First-principles data

compound; space group; case; theory; remark; result; experiment
HgVTe2; P63/mmc; -; r2SCAN; -; "crystallographic density D_x 7.39 g/cm3; energy above the convex hull of competing phases 128 meV/atom; cohesive energy (E_coh) 2.71 eV per atom"; -
a-In2O3-GeO2-ZrO2 (36 mol% GeO2 and 20.1 mol% ZrO2, balance In2O3); -; -; r2SCAN+rVV10; a learned potential made the glass; mass density ρ_m 6.08 g/cm3; -
orthorhombic SnO2; Ima2; -; HSE06; -; "crystallographic density D_x 3.016 g/cm3; average nearest-neighbour interatomic distance 1.925 Å; unit-cell parameter a 12.09 Å; lattice constant b 9.538 Å; c-axis length 5.756 Å; Sn-site bond length averaged over the 4 nearest neighbours 1.931 Å"; SnO2 (cassiterite, P42/mnm): density = 6.9 g/cm³ (average for mineral)
FeAsSiO; P4mm; -; r2SCAN; not the ground state; "crystallographic density D_x 4.206 g/cm3; average nearest-neighbour interatomic distance 2.256 Å; unit-cell parameter a 4.105 Å; c-axis length 8.192 Å; Fe-site bond length averaged over the 4 nearest neighbours 2.060 Å"; -
hexagonal MnGe; P6_3/mmc; spin polarization neglected; r2SCAN; -; "crystallographic density D_x 8.02 g/cm3; cohesive energy (E_coh) 3.25 eV per atom; electronic density of states at the Fermi level N(E_F) 0.574 per eV per atom"; -
monoclinic Hf9Si8N16; C2/m; -; PBEsol; -; "crystallographic density D_x 8.36 g/cm3; energy above the convex hull of competing phases 148 meV/atom; electronic density of states at the Fermi level N(E_F) 0.18 per eV per atom"; -
trigonal Co18Au20Ge3; P-3; -; r2SCAN; -; "crystallographic density D_x 14.52 g/cm3; energy above the convex hull of competing phases 68 meV/atom; cohesive energy (E_coh) 3.98 eV per atom; electronic density of states at the Fermi level N(E_F) 0.52 per eV per atom"; -
amorphous As32In5Se63; -; -; r2SCAN+rVV10; a learned potential made the glass; "dens. 4.518 g/cm3; Young's modulus (Y) 15.506 GPa; ⟨CN⟩ 2.520; bond length averaged over all bonds 2.464 Å; formation energy -0.086 eV per atom"; -
Sn4PbZnSe6; C2/m; -; r2SCAN; -; "crystallographic density D_x 6.332 g/cm3; average nearest-neighbour interatomic distance 2.780 Å; unit-cell parameter a 7.386 Å; lattice constant b 12.36 Å; c-axis length 7.411 Å; lattice angle β of the conventional cell 108.8 deg"; -
tetragonal PtPd2Ga; P4/mmm; -; r2SCAN; -; "crystallographic density D_x 13.41 g/cm3; average nearest-neighbour interatomic distance 2.743 Å; unit-cell parameter a 3.879 Å; c-axis length 3.930 Å; Ga-site bond length averaged over the 12 nearest neighbours 2.755 Å"; -
rhombohedral Pb5Te2; R-3m; -; r2SCAN; -; "crystallographic density D_x 8.53 g/cm3; energy above the convex hull of competing phases 169 meV/atom; electronic density of states at the Fermi level N(E_F) 0.28 per eV per atom"; -
tetragonal Zn5SeS4; I-4m2; -; r2SCAN+rVV10; -; "crystallographic density D_x 4.45 g/cm3; energy above the convex hull of competing phases 6 meV/atom; cohesive energy (E_coh) 3.28 eV per atom"; -
C15 HfCo2; Fd-3m; -; r2SCAN; -; "crystallographic density D_x 12.03 g/cm3; energy above the convex hull of competing phases 22 meV/atom; cohesive energy (E_coh) 5.55 eV per atom; electronic density of states at the Fermi level N(E_F) 0.43 per eV per atom"; -
tetragonal ZrTa2C; P4/nmm; -; r2SCAN; -; "crystallographic density D_x 12.14 g/cm3; cohesive energy (E_coh) 7.76 eV per atom; electronic density of states at the Fermi level N(E_F) 0.645 per eV per atom"; -
tetragonal NdNi2Bi2; P4/nmm; -; r2SCAN; -; crystallographic density D_x 10.5 g/cm3; -
rhombohedral BaMnF6; R-3m; -; r2SCAN+U; -; "crystallographic density D_x 4.61 g/cm3; energy above the convex hull of competing phases -200 meV/atom"; density = 4.58 g/cm³ (BaGeF6 type, X-ray density)